Calculated properties

Task: estimate the r2SCAN + spin-orbit coupling result for free carriers (electrons) in Ge1 O6 Ta2 in No. 9.
Answer: Seebeck coefficient at 600 K and a carrier concentration of 1e+18 cm⁻³ -759 μV K⁻¹, Seebeck coefficient at 600 K and a carrier concentration of 1e+19 cm⁻³ -561 μV K⁻¹, Seebeck coefficient at 600 K and a carrier concentration of 1e+20 cm⁻³ -362 μV K⁻¹ and Seebeck coefficient at 600 K and a carrier concentration of 1e+21 cm⁻³ -165 μV K⁻¹

Task: estimate the r2SCAN + spin-orbit coupling result for free carriers (electrons) in LaPdSb (lanthanum palladium antimonide) in No. 194 (remark: The undoped crystal's own electrons and holes change the coefficient by 10 μV/K or more up to 10²¹ per cm³ at 300 K, up to 10²¹ at 600 K and up to 10²¹ at 900 K, and the second set's often at heavier doping and lower temperature too. Those values, of which some even have their sign reversed, hang on the overlap, and on giving electrons and holes the same relaxation time).
Answer: Seebeck coefficient at 600 K and a carrier concentration of 1e+18 cm⁻³ -6 μV K⁻¹, Seebeck coefficient at 600 K and a carrier concentration of 1e+20 cm⁻³ -19 μV K⁻¹ and Seebeck coefficient at 600 K and a carrier concentration of 1e+21 cm⁻³ -90 μV K⁻¹

Q: What does HSE06 + spin-orbit coupling give for mobile holes (h⁺) in As2 S4 Sn3 Te2 in No. 166?
A: The Seebeck coefficient at 600 K and a carrier concentration of 1e+18 cm⁻³ is 88 μV K⁻¹, the Seebeck coefficient at 600 K and a carrier concentration of 1e+19 cm⁻³ is 266 μV K⁻¹ and the Seebeck coefficient at 600 K and a carrier concentration of 1e+20 cm⁻³ is 177 μV K⁻¹.

Task: estimate the HSE06 + spin-orbit coupling result for mobile holes (h⁺) in AgCuO2 (silver copper oxide) in No. 12.
Answer: Seebeck coefficient at 600 K and a carrier concentration of 1e+18 cm⁻³ 695 μV K⁻¹, Seebeck coefficient at 600 K and a carrier concentration of 1e+19 cm⁻³ 570 μV K⁻¹, Seebeck coefficient at 600 K and a carrier concentration of 1e+20 cm⁻³ 374 μV K⁻¹ and Seebeck coefficient at 600 K and a carrier concentration of 1e+21 cm⁻³ 184 μV K⁻¹

Task: estimate the HSE06 + spin-orbit coupling result for holes in MgAl2Te4 in I-4.
Answer: Seebeck coefficient at 600 K and a carrier concentration of 1e+18 cm⁻³ 637 μV K⁻¹, Seebeck coefficient at 600 K and a carrier concentration of 1e+19 cm⁻³ 439 μV K⁻¹, Seebeck coefficient at 600 K and a carrier concentration of 1e+20 cm⁻³ 247 μV K⁻¹ and Seebeck coefficient at 600 K and a carrier concentration of 1e+21 cm⁻³ 94 μV K⁻¹

Task: estimate the r2SCAN + spin-orbit coupling result for holes in LaBiO2Te in I4mm (remark: The undoped crystal's own electrons and holes change the coefficient by 10 μV/K or more up to 10¹⁸ per cm³ at 600 K and up to 10¹⁹ at 900 K, and the second set's often at heavier doping and lower temperature too. Those values hang on the gap, and on giving electrons and holes the same relaxation time. r2SCAN usually makes a gap too narrow. HSE06 gives these bands a gap of 1.01 eV).
Answer: Seebeck coefficient at 600 K and a carrier concentration of 1e+18 cm⁻³ 740 μV K⁻¹, Seebeck coefficient at 600 K and a carrier concentration of 1e+19 cm⁻³ 552 μV K⁻¹, Seebeck coefficient at 600 K and a carrier concentration of 1e+20 cm⁻³ 354 μV K⁻¹ and Seebeck coefficient at 600 K and a carrier concentration of 1e+21 cm⁻³ 161 μV K⁻¹

Q: What does r2SCAN + spin-orbit coupling give for mobile holes (h⁺) in ZrSnTe4 (zirconium tin telluride) in No. 36 (remark: The undoped crystal's own electrons and holes change the coefficient by 10 μV/K or more up to 10¹⁹ per cm³ at 600 K and up to 10²⁰ at 900 K, and the second set's often at heavier doping and lower temperature too. Those values hang on the gap, and on giving electrons and holes the same relaxation time. r2SCAN usually makes a gap too narrow. HSE06 gives these bands a gap of 0.50 eV)?
A: The Seebeck coefficient at 600 K and a carrier concentration of 1e+18 cm⁻³ is 71 μV K⁻¹, the Seebeck coefficient at 600 K and a carrier concentration of 1e+19 cm⁻³ is 238 μV K⁻¹, the Seebeck coefficient at 600 K and a carrier concentration of 1e+20 cm⁻³ is 122 μV K⁻¹ and the Seebeck coefficient at 600 K and a carrier concentration of 1e+21 cm⁻³ is 49 μV K⁻¹.

Q: What does r2SCAN + spin-orbit coupling give for free carriers (electrons) in As2 Ge1 K2 in No. 72 (remark: The undoped crystal's own electrons and holes change the coefficient by 10 μV/K or more up to 10¹⁸ per cm³ at 900 K, and the second set's often at heavier doping and lower temperature too. Those values hang on the gap, and on giving electrons and holes the same relaxation time. r2SCAN usually makes a gap too narrow. HSE06 gives these bands a gap of 1.58 eV)?
A: The Seebeck coefficient at 600 K and a carrier concentration of 1e+18 cm⁻³ is -699 μV K⁻¹, the Seebeck coefficient at 600 K and a carrier concentration of 1e+19 cm⁻³ is -501 μV K⁻¹, the Seebeck coefficient at 600 K and a carrier concentration of 1e+20 cm⁻³ is -307 μV K⁻¹ and the Seebeck coefficient at 600 K and a carrier concentration of 1e+21 cm⁻³ is -136 μV K⁻¹.

Task: estimate the HSE06 + spin-orbit coupling result for free carriers (electrons) in Ca3 O1 Si1 in No. 74.
Answer: Seebeck coefficient at 600 K and a carrier concentration of 1e+18 cm⁻³ -451 μV K⁻¹, Seebeck coefficient at 600 K and a carrier concentration of 1e+19 cm⁻³ -265 μV K⁻¹ and Seebeck coefficient at 600 K and a carrier concentration of 1e+20 cm⁻³ -109 μV K⁻¹

Q: What does r2SCAN + spin-orbit coupling give for electrons in LaGaTiO5 in C2/c?
A: The Seebeck coefficient at 600 K and a carrier concentration of 1e+18 cm⁻³ is -762 μV K⁻¹, the Seebeck coefficient at 600 K and a carrier concentration of 1e+19 cm⁻³ is -564 μV K⁻¹, the Seebeck coefficient at 600 K and a carrier concentration of 1e+20 cm⁻³ is -371 μV K⁻¹ and the Seebeck coefficient at 600 K and a carrier concentration of 1e+21 cm⁻³ is -199 μV K⁻¹.

Q: What does r2SCAN + spin-orbit coupling give for mobile holes (h⁺) in wurtzite BeS in No. 186?
A: The Seebeck coefficient at 600 K and a carrier concentration of 1e+18 cm⁻³ is 638 μV K⁻¹, the Seebeck coefficient at 600 K and a carrier concentration of 1e+19 cm⁻³ is 441 μV K⁻¹, the Seebeck coefficient at 600 K and a carrier concentration of 1e+20 cm⁻³ is 252 μV K⁻¹ and the Seebeck coefficient at 600 K and a carrier concentration of 1e+21 cm⁻³ is 102 μV K⁻¹.

Task: estimate the HSE06 + spin-orbit coupling result for mobile holes (h⁺) in S3 Si1 Tl2 in No. 2.
Answer: Seebeck coefficient at 600 K and a carrier concentration of 1e+18 cm⁻³ 671 μV K⁻¹, Seebeck coefficient at 600 K and a carrier concentration of 1e+19 cm⁻³ 472 μV K⁻¹, Seebeck coefficient at 600 K and a carrier concentration of 1e+20 cm⁻³ 276 μV K⁻¹ and Seebeck coefficient at 600 K and a carrier concentration of 1e+21 cm⁻³ 99 μV K⁻¹